With DFT-r2SCAN, we obtain for Sr2AlRuO6 in Fm-3m a gain of the lowest order found, collinear or not, over the try's own of 4.2 meV per magnetic atom, a gain of a non-collinear order with the crystal held of 0.0 meV per magnetic atom, a gain of a non-collinear order over the lowest collinear one of 0.0 meV per magnetic atom, a gain of a non-coplanar order over the lowest flat or collinear one of 0.0 meV per magnetic atom, a lead of the lowest order, collinear or not, over parallel spins of 86 meV per magnetic atom and a magnetisation with spins free to turn of 0.00 T.